PET-MAD-S 1.6 (machine-learned potential) gives 3R-CuInO2 (+1.2% [11-20]/[1-100] shear strain) a lowest zone-center optical phonon frequency (negative if imaginary) of 123.5 cm^-1.